First-principles data

Compound; Symmetry; Theory; Result
Al8PAs7; R3m; PBEsol; orientationally averaged refractive index in the long-wavelength limit 3.057
Ba2AuO2Br; R-3m; PBEsol; "orientationally averaged refractive index in the long-wavelength limit 1.982; birefringence Δn (n_e − n_o) 0.014"
KYS2; R3m; PBEsol; "orientationally averaged refractive index in the long-wavelength limit 2.230; birefringence Δn (n_e − n_o) -0.280"
yttrium scandium indium nitride (YScIn2N4); R-3m; PBEsol; orientationally averaged refractive index in the long-wavelength limit 3.003